Computed values

Task: estimate the MACE-MPA-0 (machine-learned potential) result for zinc-blende CdTe (space group F-43m).
Answer: bulk modulus B 33 GPa
In the lab, it shows a bulk modulus of 42.1 GPa.

Q: What does PBEsol give for Ga3NAs2 (space group I-4m2, #119)?
A: The bulk modulus B is 90 GPa.